Compound  Space group  Method  States at the Fermi level [per eV per atom]
Mg₅PdAg₄  P4/mmm  r2SCAN meta-GGA  0.30
Cu2Ag4Au5  Pbam  r2SCAN meta-GGA  0.25
Ti₃Fe₂Ga₃  P6̄2m  r2SCAN meta-GGA  0.60
La2Cu2In  Pbam  r2SCAN meta-GGA  0.80
Ca₃Y₃Sn₄  Amm2  r2SCAN meta-GGA  0.51
Ca₂Au₃Sb  Fmmm  r2SCAN meta-GGA  0.36
Sc₂GaC MAX phase  -  r2SCAN meta-GGA  0.56
ZrCo₄Sn₆  I4̄2m  r2SCAN meta-GGA  0.49
AgSn3Te4  I4/mmm  r2SCAN+rVV10  0.40
Sr₂Sn₂As₂P  C2/m  r2SCAN+rVV10  0.20
Ca₃Zn₄Ga₂  C2/m  r2SCAN meta-GGA  0.44
YbIn₂P₂  R3̄m  r2SCAN meta-GGA  0.064
Pd4Ag3Sb  I4/mmm  r2SCAN meta-GGA  0.31
ScMg2TiCu4  P4/mmm  r2SCAN meta-GGA  0.65
Y9Mg5Ni4  P4/mmm  r2SCAN meta-GGA  0.75
LaScIn₂  P4/mmm  r2SCAN meta-GGA  0.59
FeO(O₂)(SO₄)  P1̄  r2SCAN+rVV10  0.28
Tl₃U₃NpS₈  R3̄m  r2SCAN+rVV10  0.23
Sc2InS4  Fd-3m  r2SCAN meta-GGA  0.43
ordered PdIn₀.₇₅Ga₀.₂₅  R3  r2SCAN meta-GGA  0.30
YMg₃Sn₆  P2₁/m  r2SCAN meta-GGA  0.36
Li₄MnNp₃Se₈  R3̄m  r2SCAN meta-GGA  0.17
Y2Fe2RhIr2B4  Fmmm  r2SCAN meta-GGA  0.48
Co7Zn  Fm-3m  r2SCAN meta-GGA  0.90